O<sub>6</sub>Sn<sub>2</sub>VZn (R3, No. 146) was studied in r²SCAN+U, where its ρ<sub>calc</sub> equals 6.44 g/cm3, its ΔE vs. competing phases equals 122 meV/atom and its DOS at E<sub>F</sub> equals 0.08 per eV per atom. BaBe<sub>2</sub>N<sub>2</sub> (I4/mcm, No. 140) was studied in DFT-r2SCAN, where its ρ<sub>calc</sub> equals 4.53 g/cm3, its ΔE vs. competing phases equals -109 meV/atom and its cohesive energy equals 4.99 eV atom⁻¹. Within r²SCAN+U, La<sub>3</sub>MoO<sub>6</sub> (R-3, No. 148) is found to have a ρ<sub>calc</sub> of 6.12 g/cm3 and a ΔE vs. competing phases of 45 meV/atom. Au<sub>2</sub>InSn (P-3m1, No. 164) (superlattice period 2 + 2) was studied in DFT-r2SCAN, where its ρ<sub>calc</sub> equals 11.57 g/cm3, its average nearest-neighbor distance equals 2.826 Å, its unit cell dimension a equals 4.298 Å, its c-axis lattice parameter equals 11.26 Å, its average distance between Sn and its 6 nearest neighbours equals 2.857 Å and its average distance between In and its 6 nearest neighbours equals 2.848 Å. Within DFT-r2SCAN, AgCaTe<sub>2</sub> (P1, No. 1) is found to have a ρ<sub>calc</sub> of 5.67 g/cm3, a ΔE vs. competing phases of 23 meV/atom and a cohesive energy of 3.35 eV atom⁻¹. MnTe<sub>2</sub>Ti (P2<sub>1</sub>/c, No. 14) was studied in r²SCAN+rVV10, where its ρ<sub>calc</sub> equals 5.76 g/cm3 and its cohesive energy equals 3.98 eV atom⁻¹. Within r²SCAN+rVV10, MgCoTe3 (R-3) is found to have a ρ<sub>calc</sub> of 6.37 g/cm3, a ΔE vs. competing phases of 207 meV/atom, a cohesive energy of 3.18 eV atom⁻¹ and a DOS at E<sub>F</sub> of 0.60 per eV per atom. Within DFT-HSE06, AgO<sub>4</sub>TaTl<sub>2</sub> (Cm, No. 8) is found to have a ρ<sub>calc</sub> of 7.997 g/cm3, an average nearest-neighbor distance of 2.075 Å, a unit cell dimension a of 10.36 Å, a b-axis lattice constant of 6.261 Å, a c-axis lattice parameter of 5.771 Å and a conventional-cell β of 122.3 °. FMnO<sub>3</sub>Ti (Cc, No. 9) was studied in r²SCAN+U, where its ρ<sub>calc</sub> equals 4.38 g/cm3 and its ΔE vs. competing phases equals 14 meV/atom. Within B3LYP, Mg<sub>26</sub>PdSe<sub>27</sub> (Fm-3m, No. 225) is found to have a ρ<sub>calc</sub> of 4.19 g/cm3 and a ΔE vs. competing phases of 143 meV/atom. Within DFT-r2SCAN, TiRuRhB (F-43m) is found to have a ρ<sub>calc</sub> of 8.999 g/cm3, an average nearest-neighbor distance of 2.506 Å, a unit cell dimension a of 5.788 Å and an avg. NN distance at the B site (8 neighbors) of 2.506 Å. Na5Co3F12 (P-1) was studied in r²SCAN+U, where its ρ<sub>calc</sub> equals 3.62 g/cm3 and its ΔE vs. competing phases equals 9 meV/atom. Within DFT-r2SCAN, ordered Sr<sub>0.5</sub>Ca<sub>0.5</sub>SnO<sub>3</sub> (Pmn2<sub>1</sub>, No. 31) is found to have a ρ<sub>calc</sub> of 5.928 g/cm3, an average nearest-neighbor distance of 2.137 Å, a unit cell dimension a of 8.004 Å, a b-axis lattice constant of 5.729 Å, a c-axis lattice parameter of 5.634 Å and an avg. NN distance at the Sn site (6 neighbors) of 2.068 Å. Within DFT-r2SCAN, Fe-Co-B glass (36 at.% Co and 21 at.% B, balance Fe) (remark: a learned potential made the glass) is found to have a volumetric mass density of 7.748 g/cm3, an average coordination number of 12.185, an average bond length d<sub>avg</sub> of 2.436 Å and a formation energy per atom of 0.002 eV atom⁻¹. CuLuO<sub>3</sub> (Ama2, No. 40) was studied in r²SCAN+U, where its ρ<sub>calc</sub> equals 8.22 g/cm3 and its ΔE vs. competing phases equals 51 meV/atom. Ag<sub>2</sub>O<sub>5</sub>Si<sub>2</sub> (Pbcm, No. 57) was studied in DFT-r2SCAN, where its ρ<sub>calc</sub> equals 4.31 g/cm3, its ΔE vs. competing phases equals 69 meV/atom and its cohesive energy equals 5.25 eV atom⁻¹. B<sub>10</sub>H<sub>8</sub>Mg (C2/c, No. 15) was studied in DFT-r2SCAN, where its ρ<sub>calc</sub> equals 0.89 g/cm3, its ΔE vs. competing phases equals 94 meV/atom and its cohesive energy equals 4.50 eV atom⁻¹. As measured, LiTiS2 (P-3m1) has a = 3.435, c = 6.18 Å (filled CdI2 type). Within DFT-r2SCAN, 1T-LiTiS2 (P-3m1) is found to have a ρ<sub>calc</sub> of 3.111 g/cm3, an average nearest-neighbor distance of 2.493 Å, a unit cell dimension a of 3.441 Å, a c-axis lattice parameter of 6.192 Å and an average distance between Li and its 6 nearest neighbours of 2.572 Å. amorphous B30Si26Mg24P20 oxide was studied in r²SCAN+rVV10 (remark: a learned potential made the glass), where its volumetric mass density equals 2.338 g/cm3, its Young's modulus E equals 56.288 GPa, its ⟨CN_cation⟩ equals 3.935, its average bond length d<sub>avg</sub> equals 1.667 Å and its formation energy per atom equals -2.719 eV atom⁻¹. Within DFT-r2SCAN, Ca<sub>5</sub>O<sub>15</sub>Ta<sub>4</sub> (P-3m1, No. 164) is found to have a ρ<sub>calc</sub> of 6.33 g/cm3. Au<sub>4</sub>MnZn (C2/m, No. 12) was studied in DFT-r2SCAN, where its ρ<sub>calc</sub> equals 15.2 g/cm3. Within r²SCAN+rVV10, ordered AlTe<sub>0.5</sub>S<sub>2.5</sub> (R-3m, No. 166) is found to have a ρ<sub>calc</sub> of 3.42 g/cm3, a ΔE vs. competing phases of 121 meV/atom and a cohesive energy of 3.84 eV atom⁻¹. Within DFT-r2SCAN, Al<sub>2</sub>NbTa<sub>2</sub>W<sub>3</sub> (C2, No. 5) is found to have a ρ<sub>calc</sub> of 13.47 g/cm3, an average nearest-neighbor distance of 2.604 Å, a unit cell dimension a of 7.175 Å, a b-axis lattice constant of 7.206 Å, a c-axis lattice parameter of 5.055 Å and a conventional-cell β of 90.28 °. Ag2CdGeTe3S (Cm) was studied in r²SCAN+rVV10, where its ρ<sub>calc</sub> equals 5.84 g/cm3, its ΔE vs. competing phases equals 34 meV/atom and its cohesive energy equals 3.00 eV atom⁻¹.